Computed values

Q: What does r2SCAN with HSE06 band edges give for B on C's site in Al4SiC4 (P63mc) (site 2b at 1/3 2/3 0.21, in the growth that favours it most) (remark: further charges may be stable)?
A: The ΔEf(q = 0) with the Fermi energy at the VBM is 1.65 eV and the ΔEf(q = -1) with the Fermi energy at the VBM is 2.01 eV.